- MoCr (Pm-3m): DFT-r2SCAN cell volume V (Z = 1) 27.34 Å³
- HfTiC<sub>2</sub> (P4/nmm): DFT-PBEsol cell volume V 89.15 Å³, number of formula units Z 2, volume per atom 11.14 Å³
- KPbBr3 (Cmcm): r2SCAN+D3(BJ) cell volume V 678.5 Å³, number of atoms in the cell 20, volume per atom 33.92 Å³
- Zn<sub>2</sub>V<sub>4</sub>O<sub>9</sub> (C2/c): r2SCAN+U cell volume V (60 atoms) 619.8 Å³
- Nb<sub>3</sub>Al<sub>3</sub>C (Fd-3m): DFT-r2SCAN cell volume V 1642 Å³, number of formula units Z 16
- ordered ZnS<sub>0.6</sub>Se<sub>0.4</sub> (Cm): DFT-PBEsol cell volume V 409.6 Å³, number of atoms in the cell 20, volume per atom 20.48 Å³
- ScHfGe<sub>4</sub> (Pm): DFT-PBEsol cell volume V (6 atoms) 105.2 Å³, volume per atom 17.54 Å³
- Ni<sub>2</sub>CuIn (Fm-3m): MS-B86bl cell volume V 207.4 Å³, number of formula units Z 4, volume per atom 12.97 Å³
- YAl<sub>3</sub>N<sub>4</sub> (Pmmm): DFT-PBEsol cell volume V (Z = 1) 80.21 Å³
- TiNiGe<sub>2</sub> (Pmn2<sub>1</sub>): DFT-PBEsol cell volume V (8 atoms) 114.5 Å³
- VCr<sub>2</sub>AlB<sub>4</sub> (Pmmm): MS1 cell volume V (8 atoms) 69.93 Å³
- Pd<sub>5</sub>HgSb (P4/mmm): DFT-r2SCAN cell volume V 121.9 Å³, number of formula units Z 1